Simulation summary

CdMg$_5$Se$_6$ in #157 | DFT-HSE06 | calculated E$_g$ 3.28 eV
AlEuF$_5$ in #71 | DFT-r2SCAN | V$_{zz}$(Eu) 10.7 ×10²¹ V/m² | EFG asymmetry parameter η at the Eu site 0.77 | magnitude of the Eu quadrupole coupling constant 234 MHz | frequency of the uppermost Eu NQR line 64.5 MHz | V$_{zz}$(Al) -2.38 ×10²¹ V/m² | EFG asymmetry parameter η at the Al site 0.92
CuGaSe$_2$ (101) (I$\bar{4}$2d)/ZnSiAs$_2$ (101) (I$\bar{4}$2d), fit 2 | r2SCAN+rVV10 with HSE06 band edges (remark: this method missed its lab check) | valence band offset ΔE$_v$ (positive if lower in ZnSiAs$_2$) -0.59 eV | conduction band offset ΔE$_c$ (positive if lower in ZnSiAs$_2$) -0.92 eV
CuSr$_2$F$_6$ in #64, lithium replacing copper, 1 in 4 | DD-RSH-CAM | calculated E$_{gap}$ (HOMO-LUMO) 4.779 eV | net magnetic moment of the simulation cell (spin only) 2 μ_B | maximum atom-resolved spin moment 0.916 μ_B
La4CAs in C2/c | DFT-r2SCAN | La 5d contribution to N(E$_F$) in states per eV per La atom 0.87 | La 4f contribution to N(E$_F$) in states per eV per La atom 0.067 | C 2p contribution to N(E$_F$) in states per eV per C atom 0.14 | As 4s contribution to N(E$_F$) in states per eV per As atom 0.013 | As 4p contribution to N(E$_F$) in states per eV per As atom 0.10
Ag2CuMnO4 in P2/m | r2SCAN+U | mean Ag on-site force constant 136 N/m | mean Cu on-site force constant 202 N/m | mean Mn on-site force constant 416 N/m | mean O on-site force constant 212 N/m
P63/mmc Ta4AlC3(0001) on Pnma GdGaO3(110) | r2SCAN+rVV10 (remark: this method failed a lab check: work of separation) | separation work 2.59 J/m^2
Ni$_3$Sr$_2$Si$_2$ in #51 | DFT-r2SCAN | optical absorption per unit volume of a small spherical particle in water between 400 and 700 nm 26 μm²/μm³ | optical absorption per unit volume of a small spherical particle in water between 700 and 1350 nm 5.5 μm²/μm³